{"formula": "lukechangite-(Ce) (Na3Ce2(CO3)4F)", "xc": "r2SCAN+U shifted to the HSE06 gap", "RI (long-wavelength limit)": 1.63, "ion-clamped dielectric constant": 2.67, "refractive index at 589 nm": 1.65, "static electronic birefringence": 0.143, "optical birefringence at 589 nm": 0.149, "Abbe number V_d": 75, "observed": "refractive index 1.542 (single crystal, at 589 nm, along c)"}
{"formula": "WMo2Ru5", "sg": "Fmm2", "xc": "r2SCAN meta-GGA", "unscreened plasma energy of the conduction electrons [eV]": 4.87, "minimum unscreened plasma energy over polarizations [eV]": 4.48, "lowest volume plasmon energy E_p [eV]": 10.96, "solar absorptance of an opaque sample [%]": 32, "daylight transmission at 10 nm thickness [%]": 9, "hyperbolic window width [eV]": 0.00}
{"formula": "diyttrium tricarbonate", "sg": "I213, cubic", "case": "Co_{Y}, growth conditions giving the lowest defect formation energy", "xc": "r2SCAN with HSE06 band edges", "remark": "further charges may be stable", "ΔH_f (E_F = E_VBM + E_g/2) [eV]": 0.46}
{"formula": "delafossite silver aluminium oxide", "sg": "R-3m, rhombohedral", "xc": "RPA@r2SCAN", "E_f [eV/atom]": -2.2}
{"formula": "InSn2Te3", "sg": "Immm, orthorhombic", "xc": "r2SCAN+rVV10", "⟨V_Bader⟩(In) [Å³]": 23.6, "⟨V_Bader⟩(Sn) [Å³]": 25.5, "⟨V_Bader⟩(Te) [Å³]": 37.0}
{"formula": "La2BiAs3", "sg": "Imm2, orthorhombic", "xc": "r2SCAN+rVV10", "lanthanum 5d occupation number per atom": 1.9, "lanthanum 4f occupation number per atom": 0.2, "occupied La 4f band center relative to the valence band maximum [eV]": -1.08, "bismuth 6s occupation number per atom": 1.9, "occupied Bi 6s band center relative to the valence band maximum [eV]": -10.59, "bismuth 6p occupation number per atom": 2.5}
{"formula": "BiMgO(AsO4)", "sg": "P-1, triclinic", "case": "p-type conduction", "xc": "HSE06+SOC", "maximum PF/τ at 300 K [×10¹⁰ W/(m K² s)]": 13, "maximum PF/τ at 600 K [×10¹⁰ W/(m K² s)]": 23, "maximum PF/τ at 900 K [×10¹⁰ W/(m K² s)]": 26}
{"formula": "LaNpO2Cl2", "sg": "P4mm", "xc": "r2SCAN meta-GGA", "magnitude of the Np spin magnetic moment with spin-orbit coupling [μ_B]": 3.28}
{"formula": "irarsite (IrAsS)", "sg": "P213, cubic", "xc": "HSE06+BSE", "refractive index n at 589 nm with electron-hole interaction": 4.066}
{"formula": "Hf4CuGaC2", "sg": "P-6m2, hexagonal", "xc": "DFT (PBEsol)", "cell volume per atom [Å^3/atom]": 15}
{"formula": "CdZnIn4O8", "sg": "R3m", "case": "+1.6% biaxial strain in the (0001) plane", "xc": "MACE-MPA-0 (machine-learned potential)", "frequency of the lowest Γ-point optical mode (negative values denote imaginary frequencies) [cm-1]": 70.56}
{"formula": "Nb3VMn2", "sg": "P4/mmm, tetragonal", "xc": "r2SCAN meta-GGA", "lightness (L*)": 81, "color coordinate a*": 0.00, "CIELAB yellow-blue coordinate b*": 1, "chroma in the CIE L*a*b* colour space": 1}
{"formula": "cubic CdS (100) covered by RuSe2 (100)", "xc": "r2SCAN+rVV10", "separation work [J m⁻²]": 0.958, "shortest interatomic distance across the interface [angstrom]": 2.64, "interface dipole potential [eV]": 0.487}
{"formula": "AgCuO2", "sg": "Pmmm, orthorhombic", "xc": "r2SCAN meta-GGA", "elastic tensor component C55 [GPa]": 6.9}
{"formula": "AgZrGe2O7", "sg": "C2, monoclinic", "xc": "r2SCAN meta-GGA", "electric field gradient V_zz at Ge [×10²¹ V/m²]": 3.44, "electric field gradient asymmetry η at the germanium nucleus": 0.32, "Ge quadrupolar coupling constant C_Q (absolute value) [MHz]": 16.3, "highest ν_NQR(Ge) [MHz]": 2.70}
{"formula": "InVF4", "sg": "C2/c, monoclinic", "xc": "r2SCAN+U", "root mean square displacement (RMSD) of F along the crystallographic a axis at 298 K [angstrom]": 0.126, "b-axis RMS displacement of F at 298 K [angstrom]": 0.126, "rms displacement of F along c at 298 K [angstrom]": 0.128}
{"formula": "TiMo2Al", "sg": "F-43m, cubic", "xc": "EAM (force field)", "cell volume per atom [Å^3/atom]": 17}
{"formula": "Y5Sc4Ga4", "sg": "I4/m, tetragonal", "xc": "r2SCAN meta-GGA", "μ_Sc [μ_B]": 0.07}
{"formula": "Y3BiO3", "sg": "C2/m, monoclinic", "xc": "HSE06+SOC", "intrinsic S at 600 K [μV/K]": 542, "intrinsic S at 900 K [μV/K]": 394}
{"formula": "Sc4InGeC2", "sg": "P-6m2, hexagonal", "case": "neutral V_{Ge}, 32-atom simulation cell", "xc": "optB88-vdW", "mean density of states in a window of roughly ±0.4 eV centred on E_F [states/eV per atom]": 0.485}
{"formula": "Li3CeSb2", "sg": "P-3m1", "case": "at 300 K", "xc": "r2SCAN meta-GGA", "third- to second-order force ratio F_3/F_2 in percent at classical thermal displacements": 20, "4ph percentage of the scattering rate of heat-carrying modes": 17, "percentage contribution of tunneling to thermal conductivity": 3}
{"formula": "CoNi3Al4", "sg": "P4/mmm, tetragonal", "xc": "r2SCAN meta-GGA", "lightness (L*)": 67, "color coordinate a*": 8, "CIELAB yellow-blue coordinate b*": -5, "chroma in the CIE L*a*b* colour space": 10}
{"formula": "Sr2LaGaO5", "sg": "Fmmm, orthorhombic", "case": "Sr_{La}", "xc": "r2SCAN with HSE06 band edges", "no-phonon line energy for electron trapping by the defect in charge state 0 [eV]": 4.15, "reorganisation energy λ for electron capture by a centre of charge 0 [eV]": 1.22, "average phonon energy for electron capture in charge state 0 [meV]": 39, "lower bound on the Huang–Rhys factor S for electron capture in charge state 0": 31.2, "classical barrier for nonradiative electron capture in the 0 charge state [eV]": 1.76, "E_em (radiative e⁻ capture, initial charge 0) [eV]": 2.93}
{"formula": "ScPd6Cu5", "sg": "Cmmm, orthorhombic", "xc": "r2SCAN meta-GGA", "real dielectric function ε_1(633 nm)": -5.1, "imaginary relative permittivity (2nk) at 633 nm": 23}
{"formula": "Er3CuAl3Ge2", "sg": "P-62m, hexagonal", "xc": "r2SCAN meta-GGA", "modulus of rigidity [GPa]": 61, "E-modulus [GPa]": 150}
{"formula": "TaCoNi4", "sg": "F-43m, cubic", "xc": "r2SCAN meta-GGA", "density of states at the Fermi energy including spin-orbit interaction [per eV per atom]": 0.53, "cohesive energy with SOC [eV/atom]": 5.24}
{"formula": "RbLiSe", "sg": "P4/nmm, tetragonal", "xc": "r2SCAN meta-GGA", "Γ-point frequency of the computational cell's topmost phonon branch [cm-1]": 357.3}
{"formula": "CsAg2IrCl8", "sg": "P-1, triclinic", "xc": "r2SCAN+rVV10", "cell volume per atom [Å^3/atom]": 26}
{"formula": "RuCuAl6", "sg": "Fm-3m", "xc": "DFT (PBEsol)", "bulk modulus B_0 [GPa]": 128}
{"formula": "CrMn2Ir", "sg": "P4/mmm, tetragonal", "xc": "r2SCAN meta-GGA", "elastic tensor component C11 [GPa]": 269, "elastic tensor component C12 [GPa]": 59.5, "elastic tensor component C13 [GPa]": 133, "elastic tensor component C33 [GPa]": 202, "elastic tensor component C44 [GPa]": 137, "elastic tensor component C66 [GPa]": 88.0}
{"formula": "Ti3TeS8", "sg": "R-3m, rhombohedral", "xc": "HSE06 hybrid DFT", "calculated lowest direct bandgap [eV]": 1.26, "calculated E_g^SOC [eV]": 0.97, "calculated min. direct gap (incl. SOC) [eV]": 1.26}
{"formula": "YMg12", "sg": "I4/mmm, tetragonal", "xc": "r2SCAN meta-GGA", "DOS at the Fermi level [per eV per atom]": 0.38}